When TiSiC2 (R3m) is calculated with LDA, the volume of the unit cell (hexagonal axes, 12 atoms) is 136.6 Å³ and the volume per atom is 11.39 Å³.

We ran rVV10 on Sn3VS7Te (P3m1) and found that its volume of the unit cell is 282.0 Å³ and its number of atoms in the cell is 12.

When FeF<sub>4</sub> (C2/c) is calculated with r2SCAN+U, the volume of the unit cell (Z = 4) is 283.0 Å³.

When Y<sub>3</sub>MgIr<sub>2</sub>PtZn<sub>2</sub> (Amm2) is calculated with r²SCAN, the volume of the unit cell (18 atoms) is 352.1 Å³.

We ran r²SCAN on FeNiPt (Amm2) and found that its volume of the unit cell is 154.0 Å³ and its number of atoms in the cell is 12.

We ran PET-OMAD-S (machine-learned potential) on RbAuS<sub>2</sub> (Cmcm) and found that its volume of the unit cell is 529.9 Å³ and its number of atoms in the cell is 16.

When Nb<sub>3</sub>Cu<sub>2</sub>AuZn<sub>6</sub> (Cmmm) is calculated with HSE06, the volume of the unit cell (24 atoms) is 361.0 Å³.

We ran AM05 on Si<sub>2</sub>Al (P4/mmm) and found that its volume of the unit cell is 45.50 Å³ and its number of formula units Z is 1.

When Ag<sub>4</sub>TeSe<sub>2</sub>S<sub>3</sub> (C2/m) is calculated with LAK, the volume of the unit cell is 445.0 Å³, the number of atoms in the cell is 20 and the volume per atom is 22.25 Å³.

We ran r²SCAN on ZrReSi (P-62m) and found that its volume of the unit cell is 144.1 Å³ and its number of formula units Z is 3.

We ran HSE06 on YScN<sub>2</sub> (R-3m) and found that its volume of the unit cell (hexagonal axes, Z = 3) is 154.8 Å³.

When CsPaO3 (C2/m) is calculated with r²SCAN, the volume of the unit cell (Z = 8) is 880.4 Å³ and the volume per atom is 22.01 Å³.

We ran r²SCAN on Zr<sub>8</sub>ON<sub>7</sub> (Fm-3m) and found that its volume of the unit cell is 773.8 Å³ and its number of atoms in the cell is 64.

When RaSb<sub>2</sub>O<sub>6</sub> (P-31m) is calculated with PBEsol, the volume of the unit cell is 147.1 Å³, the number of formula units Z is 1 and the volume per atom is 16.34 Å³.

When LiAlO<sub>2</sub> (P6<sub>3</sub>mc) is calculated with r²SCAN, the volume of the unit cell (Z = 2) is 64.80 Å³ and the volume per atom is 8.100 Å³.

We ran r²SCAN on NpBi<sub>2</sub> (Cmce) and found that its volume of the unit cell (24 atoms) is 751.5 Å³.

We ran GAM on Ni7Pd2 (P-31m) and found that its volume of the unit cell (Z = 1) is 110.9 Å³.

We ran PBEsol on KLiSe (P4/nmm) and found that its volume of the unit cell (Z = 2) is 142.8 Å³ and its volume per atom is 23.80 Å³.

We ran WC on Hg2Zn3S2Se3 (R3m) and found that its volume of the unit cell (hexagonal axes) is 719.7 Å³ and its number of atoms in the cell is 30.

We ran r²SCAN on CaAuAl<sub>6</sub> (P4/mmm) and found that its volume of the unit cell is 158.0 Å³, its number of atoms in the cell is 8 and its volume per atom is 19.75 Å³.

We ran PBE+U on RbNiPbO<sub>4</sub> (Pnma) and found that its volume of the unit cell is 496.7 Å³, its number of atoms in the cell is 28 and its volume per atom is 17.74 Å³.

We ran PET-OMAD-S (machine-learned potential) on Ag<sub>3</sub>Cu<sub>3</sub>Sn<sub>2</sub> (Pmm2) and found that its volume of the unit cell is 128.5 Å³ and its number of atoms in the cell is 8.

We ran PBEsol on LaN (P6<sub>3</sub>/mmc) and found that its volume of the unit cell is 71.56 Å³ and its number of formula units Z is 2.

We ran r²SCAN on Hf<sub>3</sub>Ni<sub>3</sub>GaSi<sub>2</sub> (P-62m) and found that its volume of the unit cell is 132.5 Å³ and its number of atoms in the cell is 9.